Calculated properties

Formula, Space group, Functional, Result
KCuWN2, P-4m2, PBE, volume of the unit cell (Z = 1) 85.41 Å³
tetragonal palladium oxide, -, PET-OMat-S (machine-learned potential), cell volume 51.42 Å³; number of atoms in the cell 4; volume per atom 12.86 Å³
Lu5Sn3O, P63/mcm, r²SCAN, unit-cell volume 402.5 Å³; number of formula units Z 2
VMnCo2, Fm-3m, r²SCAN, cell volume 189.8 Å³; number of formula units Z 4